compound & space group & functional & remark & total spin moment per formula unit [μB] \\
\hline
trigonal lithium copper sulfide Li₅CuS₃ & P3m1 & HSE06 & - & 0.00 \\
rhombohedral rubidium lithium iron fluoride RbLi₂FeF₆ & R3̄ & r2SCAN+U & - & 0.00 \\
orthorhombic Ta-Mn-Ir compound Ta₆Mn₅Ir & Immm & r²SCAN & - & 0.00 \\
rhombohedral thorium lead antimonide Th₂PbSb & R3̄m & r2SCAN+rVV10 & - & 0.00 \\
Cu2HgSiS4 & I-42m & HSE06 & - & 0.00 \\
orthorhombic nickel indium fluoride NiInF₅ & Cmcm & r²SCAN & - & 0.00 \\
Th3P4-type La₃S₄ & - & r²SCAN & - & 0.00 \\
hexagonal cesium potassium chromium fluoride CsKCrF₆ & P6₃mc & PBE+U & another spin order may be lower & 2.00 \\
orthorhombic yttrium chromium boride Y₃CrB₇ & Cmcm & r²SCAN & - & 0.00 \\
rhombohedral lithium nickel oxide LiNi₃O₆ & R3 & r²SCAN & - & 1.0 \\
Cu6Hg3As4S12 & R3 & HSE06 & - & 0.00 \\
double perovskite UZnSr₂O₆ & - & r²SCAN & - & 0.00 \\
tetragonal Ba₈Se₅S₂ & I4/mmm & SCAN & - & 0.00 \\
tetragonal Mg-Cu-Ga compound MgCuGa₅ & P4/mmm & r²SCAN & - & 0.00 \\
orthorhombic TiKOSe & Pmm2 & PBE & another spin order may be lower & 1.00 \\
monazite-type neodymium(III) arsenate & - & PBE0 & 4f moments left out & 0.00 \\
Sc2RuZn5 & Pn-3m & r²SCAN & - & 0.00 \\
hexagonal Na-Sn-Bi compound NaSnBi & P6₃mc & HSE06 & - & 0.00 \\
monoclinic Co-Ni-Pt-Cu compound Co₂NiPtCu₆ & Pm & r²SCAN & another spin order may be lower & 3.50 \\
monoclinic cesium copper beryllium fluoride Cs₂CuBeF₆ & P2₁/m & r²SCAN & the magnetic order is undecided & 1.0 \\
hexagonal Pd-Au-Sn compound Pd₅AuSn₃ & P6₃/mcm & r²SCAN & - & 0.00 \\
monoclinic Nb-Mn-Ru-Ir compound Nb₄MnRuIr₆ & C2/m & vdW-DF & another spin order may be lower & 1.67 \\
monoclinic Co-Fe-Pt-Ni compound CoFe₃PtNi & Pm & vdW-DF2 & another spin order may be lower & 10.61 \\
NaOCN & P31 & PBE & - & 0.00 \\
Li2Zn3Ge3P4S4 & P-4 & HSE06 & - & 0.00 \\
monoclinic Fe₂NiAs₂Te₄ & P2₁/c & r2SCAN+rVV10 & - & 0.00 \\
tetragonal beryllium mercury tin arsenide BeHgSn₂As₄ & I4̄2m & r2SCAN+rVV10 & - & 0.00 \\
hexagonal lithium gadolinium gallium germanide Li₂Gd₂GaGe & P6̄m2 & r²SCAN & - & 15.09 \\
orthorhombic La-Co-Ni compound LaCo₃Ni₂ & Cmmm & r²SCAN & - & 5.31 \\
CaNiRuAs2 & I-4m2 & r²SCAN & - & 0.38 \\
hexagonal iridium trisilicide & P6₃mc & r2SCAN+D4 & - & 0.00 \\
orthorhombic zinc dichloride & Pnnm & r²SCAN & - & 0.00 \\